formula	symmetry	functional	isochoric heat capacity (50 K) [J/(mol K)]	isochoric heat capacity (100 K) [J/(mol K)]	isochoric heat capacity (200 K) [J/(mol K)]	isochoric heat capacity (298 K) [J/(mol K)]	isochoric heat capacity (600 K) [J/(mol K)]	isochoric heat capacity (1000 K) [J/(mol K)]
silver chromium fluoride AgCrF₆	P1̄	r2SCAN+U	37.6	81.6	137.6	164.0	188.8	195.2
calcium nickel ruthenium oxide CaNiRuO₆	C2	r2SCAN+U	22.5	63.0	128.7	167.4	207.0	217.8
barium copper oxide BaCu₂O₂	I4₁/amd	DFT-r2SCAN	41.0	70.0	94.5	107.0	119.5	122.5
K2AuAsS4	P21/m	r2SCAN+rVV10	77.6	126.4	168.0	183.2	195.2	197.6